{"formula": "MnAuAl", "sg": "P63/mmc", "xc": "DFT (r2SCAN)", "remark": "metallic, and in good metals electrons carry most of the heat", "bulk modulus divided by modulus of rigidity": 2.17, "P-wave velocity VP [km s⁻¹]": 4.47, "transverse speed of sound [km s⁻¹]": 2.39, "mean sound velocity vm [km s⁻¹]": 2.67, "θD [K]": 316, "κph,min [W/(m·K)]": 0.82}